formula, symmetry, method, remark, top zone-centre optical mode [cm^-1]
cubic perovskite CsCaF3, Pm-3m, DFT-PBEsol, without LO-TO splitting, 362
layered α-lithium aluminium oxide, -, DFT-r2SCAN, without LO-TO splitting, 733
NbMoCo6, P-6m2, DFT-PBEsol, without LO-TO splitting, 309
tetragonal TiWAl₆, No. 123, EAM (force field), doubtful: it relaxed to a cell whose proportions differ from the given one's by over 8%; without LO-TO splitting, 286